{"compound": "NbO2", "space_group": "I41/a", "method": "r2SCAN", "average on-site harmonic force constant for niobium [N/m]": 396, "average on-site harmonic force constant for oxygen [N/m]": 204}